First-principles data

1. SrPb$_{2}$Sb$_{2}$ (space group R-3m): r²SCAN+rVV10 band centre from the Fermi level (filled shells, Sb 5p) -2.47 eV
2. V$_{4}$SiAs$_{2}$ (space group I4/mcm): r²SCAN band centre from the Fermi level (filled shells, As 4p) -4.00 eV
3. K$_{4}$NaCe$_{3}$S$_{8}$ (space group R-3m): r²SCAN+rVV10 band centre from the Fermi level (filled shells, S 3p) -2.22 eV
4. Tl$_{3}$Co$_{2}$Br$_{8}$ (space group P-1): r²SCAN+U+rVV10 band centre from the Fermi level (filled shells, Br 4p) -1.72 eV
5. Ca$_{3}$Y$_{2}$ScTe$_{6}$ (space group C2/m): r²SCAN+rVV10 band centre from the Fermi level (filled shells, Te 5p) -4.26 eV
6. InZrTe$_{2}$ (space group R3m): r²SCAN+rVV10 band centre from the Fermi level (filled shells, Te 5s) -11.82 eV, electrons per atom (filled shells, Te 5p) 4.4, band centre from the Fermi level (filled shells, Te 5p) -3.43 eV
7. LaRh$_{4}$Se$_{8}$ (space group R-3m): r²SCAN band centre from the Fermi level (filled shells, Se 4p) -3.07 eV
8. YSc$_{2}$CBi (space group P4/mmm): r²SCAN band centre from the Fermi level (filled shells, Bi 6s) -12.04 eV, electrons per atom (filled shells, Bi 6p) 3.8, band centre from the Fermi level (filled shells, Bi 6p) -3.73 eV
9. LaAcTh$_{2}$As$_{4}$ (space group P2/m): r²SCAN+rVV10 band centre from the Fermi level (filled shells, As 4p) -2.82 eV